First-principles data

Ni5PdAl6 (space group Cmmm) was studied in r²SCAN, where its electrons per atom (filled shells, Ni 3d) equals 9.0, its band centre from the Fermi level (filled shells, Ni 3d) equals -2.33 eV, its electrons per atom (filled shells, Pd 4d) equals 9.3, its band centre from the Fermi level (filled shells, Pd 4d) equals -4.62 eV, its electrons per atom (filled shells, Al 3p) equals 2.4 and its band centre from the Fermi level (filled shells, Al 3p) equals -4.54 eV.